Calculated properties

ordered W₀.₅Mo₀.₅SeTe, neutral tungsten on the molybdenum site in a sheet, supercell of 36 atoms by hybrid DFT (HSE06) → CBM depth below vacuum 3.7 eV
mullite-type Bi₂Ga₂Al₂O₉, (010) surface plane, Bi (out of BiGa) termination above 2 O, Ga (out of BiGa) and O, from the bulk band edges by DFT (r2SCAN) → CBM depth below vacuum 2.9 eV
Eu₃As₂S₈ (R3̄c), (011̄2) surface plane, 2 S termination above Eu, from the bulk band edges by r2SCAN+rVV10 → CBM depth below vacuum 3.6 eV
BiAsN (Cm), (001) surface, ending in Bi over As, from the bulk band edges by r2SCAN+rVV10 → CBM depth below vacuum 3.3 eV
TiNbSbO₆ (P1̄), (001) surface plane, half a layer of Sb termination above 2 O, from the bulk band edges by DFT (r2SCAN) → CBM depth below vacuum 3.4 eV
K₂BC₃N₃ (Fdd2), (010) surface plane, thickness t = 13.3 Å by DFT (LDA) → CBM depth below vacuum 1.6 eV
NiGaCr₄Se₈ (F4̄3m), (100) surface plane, half a layer of Ni termination above Cr₂Se₄, from the bulk band edges by hybrid DFT (HSE06) → CBM depth below vacuum 4.8 eV
Ba₅Si₂N₆ (P2₁2₁2₁), (010) surface plane, Ba termination above Ba, N and N, from the bulk band edges by hybrid DFT (HSE06) (remark: The ionisation energy lies outside the usual range, so it may be wrong) → CBM depth below vacuum -0.8 eV
Cu₂CdGeSSe₃ (Cm), (010) surface plane, thickness t = 4.0 Å by AM05 → CBM depth below vacuum 3.7 eV
La₂HfVN₅ (Cmc2₁), (100) surface plane, La₂HfVN₅ termination above La₂HfVN₅, from the bulk band edges by DFT (r2SCAN) → CBM depth below vacuum 2.3 eV
Ca₂MgO₃ (P3̄m1), (213̄2) surface plane, Ca₂MgO₃ termination above Ca₂MgO₃, from the bulk band edges by DFT (r2SCAN) → CBM depth below vacuum -0.1 eV
Ca₂Fe₃O₈ (P1̄), (010) surface plane, O termination above O and Fe, from the bulk band edges by hybrid DFT (HSE06) → CBM depth below vacuum 4.4 eV